First-principles data

AgO$_{12}$Pb$_{2}$V$_{3}$Zn$_{2}$ in I4$_{1}$/acd, temperature: 300
functional: r²SCAN+U
four-phonon contribution to the total scattering rate of heat-carrying phonons at room temperature (BTE, r2SCAN+U): 13.0 %
MFP above which phonons contribute half of κ$_{L}$ at room temperature from the Boltzmann transport equation with r²SCAN+U: 4.1 nm